{"compound": "LiPbRhF6", "space_group": "No. 163", "method": "r2SCAN shifted to the HSE06 gap", "refractive index at 589 nm (across c)": 1.71, "refractive index at 589 nm (along c)": 1.73}
{"compound": "KRb3Li4Te4", "space_group": "No. 107", "system": "(001)-plane biaxial strain: -1.5%, cell clamped out of plane", "method": "HISS", "electron effective mass [electron masses]": 0.26}
{"compound": "InAlSnF6", "space_group": "No. 8", "system": "conduction electrons", "method": "r2SCAN with spin–orbit coupling", "Seebeck coefficient at 300 K (doping 1e+18 per cm³) [μV/K]": -527, "Seebeck coefficient at 300 K (doping 1e+19 per cm³) [μV/K]": -330, "Seebeck coefficient at 300 K (doping 1e+20 per cm³) [μV/K]": -153, "Seebeck coefficient at 300 K (doping 1e+21 per cm³) [μV/K]": -67}
{"compound": "ordered Hg0.25Cd0.75Se", "space_group": "No. 215", "method": "r²SCAN", "band gap's slope at 300 K [meV/K]": -0.10, "band gap's zero point shift [meV]": -44, "band gap's shift at 300 K [meV]": -59, "band gap's change from 0 to 300 K [meV]": -15, "mean electronic permittivity": 7.80}
{"compound": "CaGe2P2", "space_group": "No. 166", "system": "ε_biax = +1.6% in the (0001) plane", "method": "r²SCAN", "strain normal to the (0001) plane [%]": -1.021}
{"compound": "C7H4FeN3O2S2", "space_group": "No. 2", "method": "r2SCAN+rVV10", "nearest neighbours (C–H) [Å]": 1.08, "nearest neighbours (O–N) [Å]": 1.16, "nearest neighbours (C–N) [Å]": 1.33, "nearest neighbours (C–C) [Å]": 1.38, "nearest neighbours (Fe–N) [Å]": 1.67, "nearest neighbours (C–S) [Å]": 1.72}
{"compound": "SrInGeH", "space_group": "No. 156", "method": "LDA", "formation energy [eV per atom]": -0.5}
{"compound": "Zr2Rh2Ag", "space_group": "No. 127", "system": "hafnium incorporated on the zirconium sublattice (Hf_{Zr}), 1 out of 12", "method": "SG4", "remark": "doubtful: it includes the strain energy of another functional's geometry", "substitution energy [eV]": -0.1}